First-principles data

When SrCa2Sb2 (space group P-3m1) is calculated with PBEsol, the lowest zone-centre optic mode frequency (negative when imaginary) is 74.53 cm⁻¹, the ⟨ε∞⟩ is 8.283, the αV/3 (300 K) is 12.93 ×10⁻⁶ K⁻¹, the Grüneisen parameter at room temperature is 1.048, the isobaric heat capacity at room temperature is 122.25 J/(mol K) and the entropy at 298.15 K is 208.70 J/(mol K).
When TiTaAl2 (space group Pmmm) is calculated with PET-OMAD-S (machine-learned potential), the lowest zone-centre optic mode frequency (negative when imaginary) is 85.77 cm⁻¹, the αV/3 (300 K) is 8.029 ×10⁻⁶ K⁻¹, the Grüneisen parameter at room temperature is 1.327, the isobaric heat capacity at room temperature is 90.56 J/(mol K) and the entropy at 298.15 K is 104.56 J/(mol K).
When molybdenum triboride (MoB3) (space group R-3m) is calculated with r2SCAN, the lowest zone-centre optic mode frequency (negative when imaginary) is 246.9 cm⁻¹, the αV/3 (300 K) is 4.000 ×10⁻⁶ K⁻¹, the Grüneisen parameter at room temperature is 1.255, the isobaric heat capacity at room temperature is 58.72 J/(mol K) and the entropy at 298.15 K is 41.36 J/(mol K).
We ran PET-OMAD-S (machine-learned potential) on SnHf2SiO8 (space group Immm) and found that its lowest zone-centre optic mode frequency (negative when imaginary) is 49.77 cm⁻¹, its αV/3 (300 K) is 4.349 ×10⁻⁶ K⁻¹, its Grüneisen parameter at room temperature is 1.025, its isobaric heat capacity at room temperature is 221.2 J/(mol K) and its entropy at 298.15 K is 208.6 J/(mol K).
We ran PBEsol on TiRhBi (space group F-43m) and found that its lowest zone-centre optic mode frequency (negative when imaginary) is 180.3 cm⁻¹, its ⟨ε∞⟩ is 21.80, its αV/3 (300 K) is 8.164 ×10⁻⁶ K⁻¹, its Grüneisen parameter at room temperature is 1.732, its isobaric heat capacity at room temperature is 71.55 J/(mol K) and its entropy at 298.15 K is 103.17 J/(mol K).
When Pt2 Rh1 Ru1 (space group P4/mmm) is calculated with PET-OMAD-S (machine-learned potential), the lowest zone-centre optic mode frequency (negative when imaginary) is 132.5 cm⁻¹, the αV/3 (300 K) is 9.434 ×10⁻⁶ K⁻¹, the Grüneisen parameter at room temperature is 2.948, the isobaric heat capacity at room temperature is 97.60 J/(mol K) and the entropy at 298.15 K is 136.76 J/(mol K).
When Bi2 Cd1 K4 (space group R-3m) is calculated with PBEsol, the lowest zone-centre optic mode frequency (negative when imaginary) is 20.12 cm⁻¹, the αV/3 (300 K) is 27.66 ×10⁻⁶ K⁻¹, the α⊥c(300 K) is 36.30 ×10⁻⁶ K⁻¹, the linear expansion coefficient α∥c at room temperature is 10.39 ×10⁻⁶ K⁻¹, the Grüneisen parameter at room temperature is 1.101 and the isobaric heat capacity at room temperature is 176.82 J/(mol K).
We ran PBEsol on ordered Sn0.25Ge0.5Si0.25O2 (space group Cmmm) and found that its lowest zone-centre optic mode frequency (negative when imaginary) is 147.8 cm⁻¹, its ⟨ε∞⟩ is 4.242, its αV/3 (300 K) is 5.294 ×10⁻⁶ K⁻¹, its Grüneisen parameter at room temperature is 1.202, its isobaric heat capacity at room temperature is 51.72 J/(mol K) and its entropy at 298.15 K is 41.73 J/(mol K).
When Al2 Ga1 P1 Sb2 (space group P3m1) is calculated with PBEsol, the lowest zone-centre optic mode frequency (negative when imaginary) is 41.85 cm⁻¹, the αV/3 (300 K) is 4.250 ×10⁻⁶ K⁻¹, the α⊥c(300 K) is 4.455 ×10⁻⁶ K⁻¹, the linear expansion coefficient α∥c at room temperature is 3.841 ×10⁻⁶ K⁻¹, the Grüneisen parameter at room temperature is 0.533 and the isobaric heat capacity at room temperature is 135.96 J/(mol K).
Experimentally, TiAl3 (I4/mmm) has a linear thermal expansion coefficient of 14 10⁻⁶/K, a linear thermal expansion coefficient of 10.65 10⁻⁶/K (293 to 1143 K), a linear thermal expansion coefficient of 13.5 10⁻⁶/K and a heat capacity of 98.38 J/(mol K) (298 K). When D022 titanium trialuminide (TiAl3) is calculated with r2SCAN, the lowest zone-centre optic mode frequency (negative when imaginary) is 205.5 cm⁻¹, the αV/3 (300 K) is 9.930 ×10⁻⁶ K⁻¹, the α⊥c(300 K) is 9.894 ×10⁻⁶ K⁻¹, the linear expansion coefficient α∥c at room temperature is 10.00 ×10⁻⁶ K⁻¹, the Grüneisen parameter at room temperature is 1.475 and the isobaric heat capacity at room temperature is 89.12 J/(mol K).
We ran PBEsol on In2 Se1 Sn1 (space group I-42d) and found that its lowest zone-centre optic mode frequency (negative when imaginary) is 35.12 cm⁻¹, its αV/3 (300 K) is 5.800 ×10⁻⁶ K⁻¹, its Grüneisen parameter at room temperature is 0.559, its isobaric heat capacity at room temperature is 97.08 J/(mol K) and its entropy at 298.15 K is 181.72 J/(mol K).
When Y2Se3 (space group C2/m) is calculated with PBEsol, the lowest zone-centre optic mode frequency (negative when imaginary) is 74.92 cm⁻¹, the αV/3 (300 K) is 10.33 ×10⁻⁶ K⁻¹, the Grüneisen parameter at room temperature is 0.947, the isobaric heat capacity at room temperature is 120.80 J/(mol K) and the entropy at 298.15 K is 187.85 J/(mol K).